Simulation summary

trirutile zinc tantalate, Cd_Ta center, 1 in 8 by r2SCAN meta-GGA => lattice parameter along the a axis 4.752 angstrom, lattice constant c 9.262 angstrom, average distance from the impurity site to the 6 nearest atoms 2.175 angstrom, relative variation of the volume per atom 1.321 %
stannite CCdTS (I4̄2m, No. 121) by r2SCAN meta-GGA => lattice parameter along the a axis 5.587 angstrom, lattice constant c 10.87 angstrom; vs experimental value: a = 5.586, c = 10.834 Å (stannite, 300 K)
Ti5Ta5W2 (C2/m), Sc substituting for Ta (site 1 of 3), 1 in 15 by r2SCAN meta-GGA => lattice parameter along the a axis 13.80 angstrom, length of lattice vector b 4.597 angstrom, lattice constant c 7.965 angstrom, average distance from the impurity site to the 8 nearest atoms 2.898 angstrom, relative variation of the volume per atom 0.677 %
ordered In₂.₅Ga₀.₅Te₄ (I4̄, No. 82), -3% uniaxial strain along [001] by r2SCAN meta-GGA => lattice parameter along the a axis 10.26 angstrom, lattice constant c 8.738 angstrom, density 6.005 g/cm^3, average distance from each atom to its closest neighbor 2.818 angstrom, shortest In–neighbor distance in the first coordination shell 2.836 angstrom, maximum first-shell bond length around indium 3.200 angstrom
ZnMnSiO₅ (P1̄, No. 2), Fe_Mn center (site 1 of 2), 1 in 4 by r2SCAN meta-GGA (remark: not the ground state) => lattice parameter along the a axis 5.144 angstrom, length of lattice vector b 5.327 angstrom, lattice constant c 6.918 angstrom, average distance from the impurity site to the 6 nearest atoms 1.916 angstrom, relative variation of the volume per atom 0.481 %
ScIrCoB2 (I-4m2) by r2SCAN meta-GGA => lattice parameter along the a axis 3.624 angstrom, lattice constant c 8.560 angstrom, density 9.384 g/cm^3, average distance from each atom to its closest neighbor 2.213 angstrom
CaTi₂O₄ (Cmcm, No. 63), P_Ti center, 12.5% P by r2SCAN meta-GGA => lattice parameter along the a axis 3.068 angstrom, length of lattice vector b 9.845 angstrom, lattice constant c 10.15 angstrom, average distance from the impurity site to the 6 nearest atoms 2.140 angstrom, relative variation of the volume per atom 2.504 %
Cd₂Zn₃Se₃Te₂ (R3m, No. 160), at 0.5 GPa by HSE06 hybrid DFT => lattice parameter along the a axis 4.255 angstrom, lattice constant c 52.59 angstrom, density 5.516 g/cm^3, average distance from each atom to its closest neighbor 2.573 angstrom, shortest Se–neighbor distance in the first coordination shell 2.457 angstrom, maximum first-shell bond length around selenium 2.651 angstrom